Computed values

- V2BiAcO8 (I-4m2, No. 119): HSE06 calculated direct band gap 4.80 eV, calculated band gap in the presence of spin-orbit coupling 4.10 eV, calculated minimum direct band gap with spin-orbit coupling 4.28 eV
- SnZrO4 (I41/a, No. 88): HSE06 calculated direct band gap 4.99 eV, calculated band gap in the presence of spin-orbit coupling 4.99 eV, calculated minimum direct band gap with spin-orbit coupling 4.99 eV
- ScTlSe2 (R-3m, No. 166): HSE06 calculated direct band gap 1.95 eV
- Al16P8I13Br11 (P1, No. 1): PBE0 calculated direct band gap 3.79 eV, ρ 3.58 g/cm3, signed distance to the hull of all other phases (positive above) 65 meV/atom